Formula & Space group & Theory & Result \\
\hline
rhombohedral Ba$_{4}$ScWReO$_{12}$ & R3m & r2SCAN meta-GGA & Re 5d electron count per atom (filled states) 3.8; DOS-weighted average of E − E$_{VBM}$ over occupied Re 5d states -5.04 eV; O 2p electron count per atom (filled states) 5.0; DOS-weighted average of E − E$_{VBM}$ over occupied O 2p states -2.09 eV \\
Pd8CuGa2 & Immm & r2SCAN meta-GGA & Ga 4p electron count per atom (filled states) 2.0; gallium 4p band centre (filled states only, Fermi level at zero) -3.76 eV \\
YbSi2O2N2 & P1 & r2SCAN meta-GGA & Yb 5d electron count per atom (filled states) 0.8; DOS-weighted average of E − E$_{VBM}$ over occupied Yb 5d states -7.15 eV; Yb 4f electron count per atom (filled states) 13.9; DOS-weighted average of E − E$_{VBM}$ over occupied Yb 4f states -0.11 eV; Si 3p electron count per atom (filled states) 1.0; DOS-weighted average of E − E$_{VBM}$ over occupied Si 3p states -8.80 eV \\
monoclinic CaNi$_{3}$(P$_{2}$O$_{7}$)$_{2}$ & P2$_{1}$/c & r²SCAN+U & Ni 3d electron count per atom (filled states) 8.2; DOS-weighted average of E − E$_{VBM}$ over occupied Ni 3d states -2.32 eV; P 3p electron count per atom (filled states) 1.1; DOS-weighted average of E − E$_{VBM}$ over occupied P 3p states -5.67 eV; O 2p electron count per atom (filled states) 5.1; DOS-weighted average of E − E$_{VBM}$ over occupied O 2p states -3.31 eV \\
rhombohedral Na$_{3}$Tl$_{3}$SrI$_{8}$ & R$\bar{3}$m & r²SCAN+rVV10 & Tl 6s electron count per atom (filled states) 2.0; DOS-weighted average of E − E$_{VBM}$ over occupied Tl 6s states -4.03 eV; Tl 6p electron count per atom (filled states) 0.9; I 5p electron count per atom (filled states) 5.5; DOS-weighted average of E − E$_{VBM}$ over occupied I 5p states -1.57 eV \\
Mn2CrTe6 & P-31m & r²SCAN+rVV10 & Te 5p electron count per atom (filled states) 4.4; tellurium 5p band centre (filled states only, Fermi level at zero) -2.87 eV \\
tetragonal Hf$_{4}$PtGe & P4/mcc & r2SCAN meta-GGA & Ge 4p electron count per atom (filled states) 3.1; germanium 4p band centre (filled states only, Fermi level at zero) -3.25 eV \\
orthorhombic CaY$_{3}$Au$_{2}$ & Pmc2$_{1}$ & r2SCAN meta-GGA & Y 4d electron count per atom (filled states) 2.2; yttrium 4d band centre (filled states only, Fermi level at zero) -1.63 eV; Au 5d electron count per atom (filled states) 9.6; gold 5d band centre (filled states only, Fermi level at zero) -5.01 eV \\
trigonal NaVTeO$_{6}$ & P$\bar{3}$1c & r2SCAN meta-GGA & O 2p electron count per atom (filled states) 4.9; DOS-weighted average of E − E$_{VBM}$ over occupied O 2p states -1.97 eV \\
SrIrAlSi2 & I-4m2 & r2SCAN meta-GGA & Ir 5d electron count per atom (filled states) 8.2; iridium 5d band centre (filled states only, Fermi level at zero) -2.96 eV; Al 3p electron count per atom (filled states) 2.2; aluminum 3p band centre (filled states only, Fermi level at zero) -4.56 eV; Si 3p electron count per atom (filled states) 3.1; silicon 3p band centre (filled states only, Fermi level at zero) -3.54 eV \\
tetragonal YCu$_{2}$AlSi & I4mm & r2SCAN meta-GGA & Y 4d electron count per atom (filled states) 2.2; yttrium 4d band centre (filled states only, Fermi level at zero) -2.40 eV; Cu 3d electron count per atom (filled states) 9.7; copper 3d band centre (filled states only, Fermi level at zero) -3.65 eV; Al 3p electron count per atom (filled states) 2.5; aluminum 3p band centre (filled states only, Fermi level at zero) -2.94 eV \\
Co2Ir & C2/m & r2SCAN meta-GGA & Co 3d electron count per atom (filled states) 7.6; cobalt 3d band centre (filled states only, Fermi level at zero) -2.99 eV; Ir 5d electron count per atom (filled states) 8.1; iridium 5d band centre (filled states only, Fermi level at zero) -3.48 eV \\
tetragonal ScHf$_{2}$In$_{3}$ & P4/mmm & r2SCAN meta-GGA & Sc 3d electron count per atom (filled states) 1.9; scandium 3d band centre (filled states only, Fermi level at zero) -1.41 eV; Hf 5d electron count per atom (filled states) 3.1; hafnium 5d band centre (filled states only, Fermi level at zero) -1.79 eV; In 5s electron count per atom (filled states) 1.0; indium 5s band centre (filled states only, Fermi level at zero) -6.22 eV \\
orthorhombic KLaSi(CN$_{2}$)$_{4}$ & P2$_{1}$2$_{1}$2 & r2SCAN meta-GGA & Si 3p electron count per atom (filled states) 1.3; DOS-weighted average of E − E$_{VBM}$ over occupied Si 3p states -6.36 eV; C 2p electron count per atom (filled states) 2.0; DOS-weighted average of E − E$_{VBM}$ over occupied C 2p states -4.46 eV; N 2p electron count per atom (filled states) 4.0; DOS-weighted average of E − E$_{VBM}$ over occupied N 2p states -3.16 eV \\
double perovskite Sr$_{2}$CrSbO$_{6}$ & I4/m & r²SCAN+U & O 2p electron count per atom (filled states) 5.2; DOS-weighted average of E − E$_{VBM}$ over occupied O 2p states -2.81 eV \\
Tl2Ni(CN)4 & P21/c & r2SCAN meta-GGA & C 2p electron count per atom (filled states) 2.5; DOS-weighted average of E − E$_{VBM}$ over occupied C 2p states -3.71 eV; N 2p electron count per atom (filled states) 3.6; DOS-weighted average of E − E$_{VBM}$ over occupied N 2p states -3.11 eV \\
trigonal Y$_{2}$MnFeCl$_{2}$ & P3m1 & r²SCAN+rVV10 & Cl 3p electron count per atom (filled states) 5.4; chlorine 3p band centre (filled states only, Fermi level at zero) -5.45 eV \\
monoclinic Bi$_{2}$Sn$_{3}$S$_{8}$ & C2/m & r²SCAN+rVV10 & Bi 6s electron count per atom (filled states) 1.9; DOS-weighted average of E − E$_{VBM}$ over occupied Bi 6s states -10.94 eV; Bi 6p electron count per atom (filled states) 2.1; Sn 5s electron count per atom (filled states) 1.4; DOS-weighted average of E − E$_{VBM}$ over occupied Sn 5s states -7.54 eV; Sn 5p electron count per atom (filled states) 1.9 \\
trigonal Ni$_{3}$Ga$_{2}$Al & P$\bar{3}$m1 & r2SCAN meta-GGA & Al 3p electron count per atom (filled states) 2.3; aluminum 3p band centre (filled states only, Fermi level at zero) -4.83 eV \\
Ti4Ga2AlGe5 & I-4m2 & r2SCAN meta-GGA & Al 3p electron count per atom (filled states) 2.1; aluminum 3p band centre (filled states only, Fermi level at zero) -4.31 eV; Ge 4s electron count per atom (filled states) 1.4; germanium 4s band centre (filled states only, Fermi level at zero) -8.66 eV; Ge 4p electron count per atom (filled states) 2.9; germanium 4p band centre (filled states only, Fermi level at zero) -3.48 eV \\
monoclinic MnSb$_{2}$O$_{6}$Te & C2/c & r²SCAN+U & Mn 3d electron count per atom (filled states) 5.1; DOS-weighted average of E − E$_{VBM}$ over occupied Mn 3d states -2.88 eV; Sb 5s electron count per atom (filled states) 1.6; DOS-weighted average of E − E$_{VBM}$ over occupied Sb 5s states -6.91 eV; Sb 5p electron count per atom (filled states) 1.5; DOS-weighted average of E − E$_{VBM}$ over occupied Sb 5p states -4.21 eV \\
Y4PdTe & Pnma & r2SCAN meta-GGA & Y 4d electron count per atom (filled states) 2.1; yttrium 4d band centre (filled states only, Fermi level at zero) -1.67 eV; Pd 4d electron count per atom (filled states) 9.2; palladium 4d band centre (filled states only, Fermi level at zero) -3.55 eV; Te 5s electron count per atom (filled states) 1.6; tellurium 5s band centre (filled states only, Fermi level at zero) -12.54 eV \\
hexagonal Ba$_{4}$Au$_{9}$In$_{13}$ & P$\bar{6}$m2 & r2SCAN meta-GGA & In 5p electron count per atom (filled states) 2.3; indium 5p band centre (filled states only, Fermi level at zero) -3.12 eV \\
C20H12ClO2PS & P-1 & r²SCAN+rVV10 & C 2p electron count per atom (filled states) 2.8; DOS-weighted average of E − E$_{VBM}$ over occupied C 2p states -5.06 eV; H 1s electron count per atom (filled states) 0.7; DOS-weighted average of E − E$_{VBM}$ over occupied H 1s states -6.04 eV; P 3p electron count per atom (filled states) 1.9; DOS-weighted average of E − E$_{VBM}$ over occupied P 3p states -4.62 eV \\